Simulation summary

With DFT-PBEsol, we obtain for WPtGe2 (Fm-3m) a heat of formation of 0.10 eV per atom.
With DFT-r2SCAN, we obtain for CsCu3Si4O12 (C2/m) a heat of formation of -2.19 eV per atom.
With PET-OMAD-S (machine-learned potential), we obtain for MgAgAs-type LuAuSn a heat of formation of -0.82 eV per atom.
With r2SCAN+rVV10, we obtain for Li₂MoO₃S (Pmn2₁, #31) a heat of formation of -1.92 eV per atom.
With DFT-r2SCAN, we obtain for Li₂GaGe (P6₃/mmc, #194) a heat of formation of -0.22 eV per atom.
Calculations on CoIrIn₂ (Fm3̄m, #225) with DFT-PBEsol yield a heat of formation of 0.02 eV per atom.
With DFT-PBEsol, we obtain for KSc₂F₇ (Cmmm, #65) a heat of formation of -3.78 eV per atom.
Calculations on Cs₂Pb₂O₃ (R3̄m, #166) with r2SCAN+rVV10 yield a heat of formation of -1.42 eV per atom.